formula & space group & theory & result \\
\hline
Ta$_3$Nb$_2$W$_3$ & Immm & r2SCAN & D(E$_F$) with spin-orbit interaction 0.86 per eV per atom; atomisation energy per atom including spin-orbit effects 7.29 eV per atom \\
AgSn$_2$Bi & Cmcm & r2SCAN+rVV10 & D(E$_F$) with spin-orbit interaction 0.39 per eV per atom \\
SmIr$_3$B$_2$ & P6/mmm & r2SCAN & D(E$_F$) with spin-orbit interaction 0.32 per eV per atom \\
Y$_6$SbTe$_5$ & C2/m & r2SCAN+rVV10 & D(E$_F$) with spin-orbit interaction 0.50 per eV per atom \\
La$_2$Pt$_4$GaAl & P$\bar{3}$m1 & r2SCAN & D(E$_F$) with spin-orbit interaction 0.43 per eV per atom \\
Ba$_3$MgAu$_3$ & C2/m & r2SCAN & D(E$_F$) with spin-orbit interaction 0.68 per eV per atom \\
Zr$_3$Tc$_2$Au & P4/mmm & r2SCAN & D(E$_F$) with spin-orbit interaction 0.64 per eV per atom \\
InZr$_4$Te$_8$ & R$\bar{3}$m & r2SCAN+rVV10 & D(E$_F$) with spin-orbit interaction 0.36 per eV per atom \\
ZrNb$_4$Ir$_5$ & P4/mmm & r2SCAN & D(E$_F$) with spin-orbit interaction 0.83 per eV per atom; atomisation energy per atom including spin-orbit effects 6.90 eV per atom \\
BaCo4Sb12 & Im-3 & r2SCAN & D(E$_F$) with spin-orbit interaction 0.33 per eV per atom \\
BaIrCuGa & R3m & r2SCAN & D(E$_F$) with spin-orbit interaction 0.56 per eV per atom \\
La$_4$IrNSe$_2$ & P2/m & r2SCAN+rVV10 & D(E$_F$) with spin-orbit interaction 0.44 per eV per atom \\